Computed values

PBEsol run on tetragonal TaNb₂C₃ (#129) finished: unit cell volume (12 atoms) = 131.9 Å³
r2SCAN run on orthorhombic LaAs₃O₉ (#20) finished: unit cell volume (52 atoms) = 809.6 Å³, volume per atom = 15.57 Å³
PBEsol run on cubic LaYGa₂O₆ (#225) finished: unit cell volume (40 atoms) = 449.5 Å³
r2SCAN+rVV10 run on CaCu2S2 (Pnnm) finished: unit cell volume (10 atoms) = 177.4 Å³, volume per atom = 17.74 Å³